First-principles data

crystal, space group, method, electronic heat capacity coefficient γ [mJ/(mol K²)], measured
Sc4Ir2CoNi, "C2/m, #12", PBEsol+DMFT, 15.792, -
Ni2VAl, "Fm-3m, #225", PBEsol+DMFT, 11.180, Sommerfeld coefficient = 14.168 mJ/(mol K²) (Heusler)